Computed values

ScCoPb (space group P63/mmc); r2SCAN; ρ 9.20 g/cm³; E_compound − E_competing phases 166 meV atom⁻¹; atomization energy per atom 4.04 eV/atom; N(E_F) 0.50 per eV per atom
Ga₂AlSb₃ (space group Imm2, orthorhombic); PET-MAD-S 1.6+D3(BJ) (machine-learned potential); κ_l,avg (300 K) 39.76 W/m-K; orientation-averaged phonon thermal conductivity at 300 K for isotopically pure material 40.52 W/m-K
Mg₄Mn₅(AsO₄)₆ (space group I4̄, tetragonal); r2SCAN+U; max. atomic moment 4.30 μB; volume magnetization μ_0M 0.00 T; energy of the lowest non-ferromagnetic order relative to the ferromagnetic state -3 meV per magnetic atom
Sn(SO₄)Cl₂ (space group P4/n, tetragonal); r2SCAN+rVV10; ¹¹⁹Sn Mössbauer quadrupole splitting ΔE_Q 2.17 mm/s
Ba2MgB2S6 (space group R-3m); HSE06; computed energy band gap 1.62 eV
barium metaphosphate (BaP₂O₆) (space group P1, triclinic); evGW0; computed energy band gap 9.20 eV
CuPt-ordered InGaAs2 (space group R3m); PET-OMat-S (machine-learned potential); G_H 28.21 GPa; E_VRH 71.54 GPa; total-energy difference E − E_P3m1 -3.52 meV atom⁻¹; polycrystalline Poisson's ratio ν (Hill average) 0.268; hardness (Vickers, empirical estimate) 4.260 GPa; longitudinal sound speed in the polycrystalline material 4.143 km/s
Mg₂HgIn (space group I4/mmm, tetragonal), NSP calculation; r2SCAN; V/N 21.6 Å³ per atom
Mn5Ni2Zn2Ga (space group C2/m); r2SCAN; magnetic moment 2.04 μB per atom
YCo2B2 (space group I4/mmm); r2SCAN; width of the spectral range with hyperbolic behavior 0.00 eV; CIE 1976 a,b chroma 9; CIE L* 74; a* (+ red, − green) 2; CIE 1976 colour parameter b* 9; minimum plasma energy over polarizations 3.92 eV
AgPbF6 (space group P-1); HSE06; magnetic moment 0.00 μB per atom
YPd2B2C (space group I4/mmm); r2SCAN; ρ 7.33 g/cm³; E_compound − E_competing phases 64 meV atom⁻¹; atomization energy per atom 5.94 eV/atom; N(E_F) 0.47 per eV per atom
Li₄I₃Br (space group Pm3̄m, cubic); LDA; V/N 23.2 Å³ per atom
InScO3 (space group P3m1); HSE06; computed direct band gap 3.637 eV
B₃N₂As (space group I4̄m2, tetragonal), -1.6% isotropic strain within the (001) plane; PBEsol; G_H 232.8 GPa; E_VRH 546.7 GPa; C11 625.3 GPa; C12 64.31 GPa; C13 143.9 GPa
HgMo3Te2Se4 (space group P-6m2); r2SCAN+rVV10; formation energy per atom -0.49 eV/atom
tetragonal rutile tin dioxide, +0.75% isotropic strain within the (001) plane; PBEsol; harmonic mean of the directional hole effective masses 1.431 m_0; strain energy per atom 1.094 meV atom⁻¹; average of the two in-plane principal stresses (tension taken as positive) 2.078 GPa
Cs₂Po (space group P4₂/mnm, tetragonal); HSE06; computed smallest direct band-gap energy E_g,dir 1.75 eV
Sn₂S₃Se (space group P3m1, trigonal); HSE06; computed energy band gap 1.30 eV
zinc blende silicon carbide, +1% isotropic strain within the (001) plane; PBE; computed direct band gap 4.506 eV [experiment: unstrained SiC (3C, F-43m): smallest direct gap = 6.0 eV (298 K)]
ZrRuPtSi₂ (space group I4̄m2, tetragonal); r2SCAN (remark: without LO-TO splitting); highest Γ-point phonon frequency 545 cm^-1
cobalt monogermanide (CoGe) (space group P6/mmm, hexagonal); PBE; ρ 7.85 g/cm³; atomization energy per atom 4.59 eV/atom; N(E_F) 0.38 per eV per atom [experiment: CoGe (Ni3Sn4 type, C2/m): density = 8.24 g/cm³ (pycnometric)]
W₅Mo₃ (space group R32, rhombohedral); AM05; near-Fermi-level density of states (DOS, window half-width ≈ 0.2 eV) 0.467 states/eV per atom
Cs₂Hg₂ZnPo₄ (space group C222, orthorhombic); HSE06; computed energy band gap 0.22 eV
bismuth sulfochloride (BiSCl) (space group Pnma, orthorhombic); HSE06; computed smallest direct band-gap energy E_g,dir 2.84 eV [experiment: band gap = 1.89 eV (SbSI type)]
MoIr₃ (space group P6̄m2, hexagonal); r2SCAN; basal-plane ρλ 6.025 10⁻¹⁶ Ω m²; ρ_0λ along c 8.692 10⁻¹⁶ Ω m²
thallium tungstate (Tl₂WO₄) (space group I4̄2d, tetragonal); PBE; ρ 6.27 g/cm³; E_compound − E_competing phases 13 meV atom⁻¹; atomization energy per atom 5.21 eV/atom [experiment: Tl2WO4 (hexagonal): density = 7.854 g/cm³]
α-alane (aluminum hydride); PBEsol (remark: doubtful); polycrystalline Poisson's ratio ν (Hill average) 0.060
CaNiIn₂ (space group Cmcm, orthorhombic); r2SCAN; magnetic moment 0.00 μB per atom
HfNbC₂ (space group P4/mmm, tetragonal); PET-OMat-S (machine-learned potential); lowest optical phonon frequency at Γ (imaginary shown as negative) 185.2 cm^-1
Nb₉Se (space group Cmcm, orthorhombic); r2SCAN+rVV10; V/N 17.8 Å³ per atom
Mg₂AgAu (space group P4/mmm, tetragonal); PET-OMAD-S (machine-learned potential) (remark: doubtful: the cell and its end members may not have kept one structure); alloy formation enthalpy from the Pm3̄m parent compounds MgAg and MgAu -7.576 meV atom⁻¹